Computed values

orthorhombic WSnO4 by DFT (r2SCAN) → unit-cell volume (24 atoms) 331.1 Å³, volume per atom 13.80 Å³
CuMoS2 (copper molybdenum sulfide) [P2_1/c, #14] by r2SCAN+rVV10 → unit-cell volume (Z = 20) 1308 Å³
YbNi2O4 (ytterbium nickel oxide) [C2/m, #12] by PET-OMat-S (machine-learned potential) → unit-cell volume 169.0 Å³, number of formula units Z 2, volume per atom 12.07 Å³
ScNi4P2 (scandium nickel phosphide) [Cmmm, #65] by DFT (r2SCAN) → unit-cell volume (Z = 2) 170.8 Å³
rock-salt silicon carbide [Fm-3m, #225] by DFT (r2SCAN) → unit-cell volume (8 atoms) 65.41 Å³
15R-zinc sulfide by DFT (PBEsol) → unit-cell volume (hexagonal axes, 30 atoms) 577.2 Å³
TmNi2Si2 (thulium nickel silicide) [I4/mmm, #139] by DFT (r2SCAN) → unit-cell volume 144.0 Å³, number of formula units Z 2
NaAuTe2 [C2/m] by DFT (PBEsol) → unit-cell volume 250.0 Å³, number of formula units Z 2
KVN2 (potassium vanadium nitride) [Fd-3m, #227] by DFT (PBEsol) → unit-cell volume (Z = 8) 551.3 Å³, volume per atom 17.23 Å³
NbTi3Si2Ge2 [Pmmm, #47] by MACE-MPA-0 (machine-learned potential) → unit-cell volume (Z = 1) 126.5 Å³, volume per atom 15.81 Å³
Cs2Rb2AgAu3S2Se2 [P1, #1] by hybrid DFT (HSE06) (remark: doubtful: the cells may differ in a second way, such as a distortion that only some of them made, so their differences needn't come from the stated change) → unit-cell volume (Z = 1) 468.7 Å³, volume per atom 39.06 Å³
B20 PdGa by DFT (r2SCAN) → unit-cell volume (Z = 4) 117.9 Å³